Computed values

ZrSiO4 (space group No. 141), fluorine–nitrogen complex (FO–NO) by PBE0 -> binding energy of the complex (F_O^+1 + N_O^+1 → (F_O–N_O)^+2, energy cost of separating the pair) -0.11 eV, binding energy of the complex (F_O^+1 + N_O^0 → (F_O–N_O)^+1, energy cost of separating the pair) 0.22 eV, binding energy of the complex (F_O^+1 + N_O^-1 → (F_O–N_O)^0, energy cost of separating the pair) 0.61 eV
Np2PuScP4 (space group No. 10) by r2SCAN -> E above hull 0.0 meV/atom, cohesive energy of the solid 5.24 eV per atom, crystallographic density Dx 8.15 g/cm3, formation enthalpy with spin-orbit coupling -1.534 eV per atom